First-principles data

Task: estimate the r2SCAN+rVV10 result for Ba2OSe in P4/nmm (remark: elastically unstable).
Answer: ρ_calc 5.28 g cm⁻³

Q: What does r2SCAN+rVV10 give for amorphous Ga14Ge11S75 (remark: a learned potential made the glass)?
A: The volumetric mass density is 2.674 g cm⁻³, the Young's modulus is 17.627 GPa, the average coordination number is 2.583, the mean bond distance is 2.215 Å and the formation energy per atom (E_form) is -0.270 eV atom⁻¹.

Task: estimate the r²SCAN result for monoclinic Al4CdAs4S in Cm, monoclinic.
Answer: ρ_calc 3.96 g cm⁻³, signed distance to the hull of all other phases (positive above) -8 meV/atom and cohesive energy E_c 3.66 eV atom⁻¹

Q: What does r²SCAN give for tetragonal In2Ba3O6 in I4/mmm, tetragonal?
A: The ρ_calc is 6.41 g cm⁻³, the signed distance to the hull of all other phases (positive above) is -16 meV/atom and the cohesive energy E_c is 4.95 eV atom⁻¹.

Task: estimate the r²SCAN result for a-Fe0.69Co0.15Ta0.1Zr0.06 (remark: a learned potential made the glass).
Answer: density d 9.05 g cm⁻³

When CdS (greenockite, hexagonal, P63mc) is measured, the density is 4.82 g/cm³.
Q: What does r2SCAN+D4 give for hexagonal cadmium sulfide (CdS) in P6_3/mmc, hexagonal?
A: The ρ_calc is 5.02 g cm⁻³ and the signed distance to the hull of all other phases (positive above) is 73 meV/atom.

Q: What does r²SCAN give for Ba2HfO4 in I4/mmm?
A: The ρ_calc is 7.34 g cm⁻³, the signed distance to the hull of all other phases (positive above) is -10 meV/atom and the cohesive energy E_c is 6.54 eV atom⁻¹.

Task: estimate the r2SCAN+rVV10 result for monoclinic Pt2Ir3P2 in C2/c, monoclinic.
Answer: ρ_calc 16.84 g cm⁻³, signed distance to the hull of all other phases (positive above) 253 meV/atom, cohesive energy E_c 6.18 eV atom⁻¹ and DOS(E_F) 0.42 per eV per atom

Q: What does r2SCAN+rVV10 give for melt-quenched amorphous In0.65Sn0.25Ge0.1O1.68 (remark: a learned potential made the glass)?
A: The volumetric mass density is 6.685 g cm⁻³, the Young's modulus is 111.948 GPa, the mean number of nearest neighbours around a cation is 5.680, the mean bond distance is 2.109 Å and the formation energy per atom (E_form) is -1.790 eV atom⁻¹.

Task: estimate the r²SCAN result for BiSc3Te2 in P63/mmc.
Answer: ρ_calc 6.27 g cm⁻³, signed distance to the hull of all other phases (positive above) -4 meV/atom, cohesive energy E_c 4.34 eV atom⁻¹ and DOS(E_F) 0.47 per eV per atom

Q: What does r²SCAN give for rhombohedral ErNaO2 in R-3m, rhombohedral?
A: The ρ_calc is 6.91 g cm⁻³ and the signed distance to the hull of all other phases (positive above) is 5 meV/atom.

Task: estimate the r²SCAN result for hexagonal Ir6MnRe in P-6m2, hexagonal.
Answer: ρ_calc 20.52 g cm⁻³, signed distance to the hull of all other phases (positive above) 12 meV/atom, cohesive energy E_c 6.92 eV atom⁻¹ and DOS(E_F) 0.69 per eV per atom

Q: What does r2SCAN+rVV10 give for melt-quenched amorphous Si0.47B0.29Al0.16Ge0.08O1.78 (remark: a learned potential made the glass)?
A: The volumetric mass density is 2.307 g cm⁻³, the Young's modulus is 56.871 GPa, the mean number of nearest neighbours around a cation is 3.774, the mean bond distance is 1.598 Å and the formation energy per atom (E_form) is -2.762 eV atom⁻¹.

Task: estimate the r2SCAN+rVV10 result for CaRhAs2 in Cmcm.
Answer: ρ_calc 6.15 g cm⁻³, signed distance to the hull of all other phases (positive above) 92 meV/atom, cohesive energy E_c 4.39 eV atom⁻¹ and DOS(E_F) 0.34 per eV per atom

Task: estimate the r²SCAN result for tetragonal GaNi4Mg3 in I4/mmm, tetragonal.
Answer: ρ_calc 5.96 g cm⁻³

Task: estimate the r2SCAN+rVV10 result for trigonal Rb3Sb2Br9 in P-3c1, trigonal.
Answer: ρ_calc 4.05 g cm⁻³, signed distance to the hull of all other phases (positive above) 7 meV/atom and cohesive energy E_c 2.81 eV atom⁻¹